{"compound": "Yb(IO3)3·2H2O", "space_group": "P-1, No. 2", "method": "r²SCAN+rVV10", "B/G": 1.59, "longitudinal sound velocity [km/s]": 3.44, "S-wave velocity V_S [km/s]": 2.01, "v_m [km/s]": 2.23, "Debye temperature (Θ_D) [K]": 289, "minimum lattice thermal conductivity [W m⁻¹ K⁻¹]": 0.79}
{"compound": "Ir8W", "space_group": "I4/mmm, No. 139", "method": "DFT-r2SCAN", "remark": "metallic, and in good metals electrons carry most of the heat", "B/G": 1.61, "longitudinal sound velocity [km/s]": 5.54, "S-wave velocity V_S [km/s]": 3.23, "v_m [km/s]": 3.59, "Debye temperature (Θ_D) [K]": 439, "minimum lattice thermal conductivity [W m⁻¹ K⁻¹]": 1.1}
{"compound": "NaCu3F7", "space_group": "C2/c", "method": "DFT-r2SCAN", "B/G": 2.37, "longitudinal sound velocity [km/s]": 5.00, "S-wave velocity V_S [km/s]": 2.60, "v_m [km/s]": 2.91, "Debye temperature (Θ_D) [K]": 380, "minimum lattice thermal conductivity [W m⁻¹ K⁻¹]": 1.1}
{"compound": "Co3V(PO4)4", "space_group": "Pm", "method": "r²SCAN+U", "B/G": 1.24, "longitudinal sound velocity [km/s]": 6.08, "S-wave velocity V_S [km/s]": 3.79, "v_m [km/s]": 4.18, "Debye temperature (Θ_D) [K]": 555, "minimum lattice thermal conductivity [W m⁻¹ K⁻¹]": 1.5}
{"compound": "Fe4Sn6Sr", "space_group": "Fmm2, No. 42", "method": "DFT-r2SCAN", "remark": "metallic, and in good metals electrons carry most of the heat", "B/G": 1.97, "longitudinal sound velocity [km/s]": 3.94, "S-wave velocity V_S [km/s]": 2.17, "v_m [km/s]": 2.42, "Debye temperature (Θ_D) [K]": 259, "minimum lattice thermal conductivity [W m⁻¹ K⁻¹]": 0.60}
{"compound": "Ti3W(PO4)6", "space_group": "R3", "method": "DFT-r2SCAN", "B/G": 1.46, "longitudinal sound velocity [km/s]": 6.11, "S-wave velocity V_S [km/s]": 3.66, "v_m [km/s]": 4.05, "Debye temperature (Θ_D) [K]": 506, "minimum lattice thermal conductivity [W m⁻¹ K⁻¹]": 1.3}
{"compound": "InPt2SiSr", "space_group": "P4/nmm, No. 129", "method": "DFT-r2SCAN", "remark": "metallic, and in good metals electrons carry most of the heat", "B/G": 3.89, "longitudinal sound velocity [km/s]": 3.83, "S-wave velocity V_S [km/s]": 1.68, "v_m [km/s]": 1.89, "Debye temperature (Θ_D) [K]": 206, "minimum lattice thermal conductivity [W m⁻¹ K⁻¹]": 0.53}
{"compound": "1T-CCl2Gd2", "method": "r²SCAN+rVV10", "B/G": 1.74, "longitudinal sound velocity [km/s]": 3.47, "S-wave velocity V_S [km/s]": 1.98, "v_m [km/s]": 2.20, "Debye temperature (Θ_D) [K]": 232, "minimum lattice thermal conductivity [W m⁻¹ K⁻¹]": 0.52}
{"compound": "MnO6SnY2", "space_group": "R3, No. 146", "method": "r²SCAN+U", "B/G": 2.37, "longitudinal sound velocity [km/s]": 6.18, "S-wave velocity V_S [km/s]": 3.21, "v_m [km/s]": 3.59, "Debye temperature (Θ_D) [K]": 454, "minimum lattice thermal conductivity [W m⁻¹ K⁻¹]": 1.3}
{"compound": "CoCuNi2Pt4", "space_group": "P4mm, No. 99", "method": "DFT-r2SCAN", "remark": "metallic, and in good metals electrons carry most of the heat", "B/G": 2.42, "longitudinal sound velocity [km/s]": 4.70, "S-wave velocity V_S [km/s]": 2.43, "v_m [km/s]": 2.72, "Debye temperature (Θ_D) [K]": 342, "minimum lattice thermal conductivity [W m⁻¹ K⁻¹]": 0.95}
{"compound": "Hf2MnZn", "space_group": "P4/mmm, No. 123", "method": "DFT-r2SCAN", "remark": "metallic, and in good metals electrons carry most of the heat", "B/G": 2.05, "longitudinal sound velocity [km/s]": 4.46, "S-wave velocity V_S [km/s]": 2.42, "v_m [km/s]": 2.70, "Debye temperature (Θ_D) [K]": 314, "minimum lattice thermal conductivity [W m⁻¹ K⁻¹]": 0.79}
{"compound": "La2MnIr3P4", "space_group": "P-4m2", "method": "DFT-r2SCAN", "remark": "metallic, and in good metals electrons carry most of the heat", "B/G": 2.10, "longitudinal sound velocity [km/s]": 5.02, "S-wave velocity V_S [km/s]": 2.71, "v_m [km/s]": 3.03, "Debye temperature (Θ_D) [K]": 348, "minimum lattice thermal conductivity [W m⁻¹ K⁻¹]": 0.87}
{"compound": "Bi4Ru", "space_group": "P4/nbm, No. 125", "method": "r²SCAN+rVV10", "remark": "metallic, and in good metals electrons carry most of the heat", "B/G": 2.69, "longitudinal sound velocity [km/s]": 2.98, "S-wave velocity V_S [km/s]": 1.49, "v_m [km/s]": 1.67, "Debye temperature (Θ_D) [K]": 166, "minimum lattice thermal conductivity [W m⁻¹ K⁻¹]": 0.37}
{"compound": "Sr2Ni3CuSb4", "space_group": "P-4m2", "method": "DFT-r2SCAN", "remark": "metallic, and in good metals electrons carry most of the heat", "B/G": 2.56, "longitudinal sound velocity [km/s]": 4.14, "S-wave velocity V_S [km/s]": 2.10, "v_m [km/s]": 2.35, "Debye temperature (Θ_D) [K]": 254, "minimum lattice thermal conductivity [W m⁻¹ K⁻¹]": 0.61}
{"compound": "O7P2VZn", "space_group": "P21/c, No. 14", "method": "r²SCAN+U", "B/G": 2.18, "longitudinal sound velocity [km/s]": 7.34, "S-wave velocity V_S [km/s]": 3.92, "v_m [km/s]": 4.37, "Debye temperature (Θ_D) [K]": 582, "minimum lattice thermal conductivity [W m⁻¹ K⁻¹]": 1.7}
{"compound": "BaNiSi3", "space_group": "Cmcm, No. 63", "method": "DFT-r2SCAN", "remark": "metallic, and in good metals electrons carry most of the heat", "B/G": 1.53, "longitudinal sound velocity [km/s]": 5.44, "S-wave velocity V_S [km/s]": 3.22, "v_m [km/s]": 3.56, "Debye temperature (Θ_D) [K]": 400, "minimum lattice thermal conductivity [W m⁻¹ K⁻¹]": 0.94}